First-principles data

Th3Si4 (Immm, No. 71), (100) surface plane | r2SCAN | work function 3.16 eV
LaNi2Al3 (P6/mmm, No. 191) | PBEsol | resistivity times mean free path, ρλ (in the basal plane) 10.79 10⁻¹⁶ Ω m² | resistivity times mean free path, ρλ (along c) 12.12 10⁻¹⁶ Ω m² | Poisson's ratio (Hill average) 0.262 | longitudinal speed of sound in a polycrystal 5.890 km/s | transverse speed of sound in a polycrystal 3.346 km/s | elastic Debye temperature 434.9 K
MgBeZnSe3 (P3m1) | N12 | mean electronic relative permittivity 5.827 | long-wavelength refractive index (mean over directions) 2.414 | birefringence (extraordinary less ordinary index) -0.013
BiSe2 (C2/m) | r2SCAN+rVV10 | nearest neighbours (Se–Se) 2.42 Å | nearest neighbours (Bi–Se) 2.71 Å
Ag2NiRhO4 (P2/m, No. 10) | HSE06 | calculated gap of one spin 2.36 eV
Y2ScCu6 (P6/mmm, No. 191) | r2SCAN | interband ε2 (3 eV) 9.6 | interband ε2 (5 eV) 4.5
CaBeSbH (P3m1, No. 156) | r2SCAN | volume 17.4 Å³ per atom
CrCo5Ga4 (P4/mmm, No. 123) | r2SCAN | field gradient Vzz (Cr) -1.46 ×10²¹ V/m² | field gradient's asymmetry (Cr) 0.00 | quadrupole coupling size (Cr) 5.29 MHz | highest NQR line (Cr) 2.64 MHz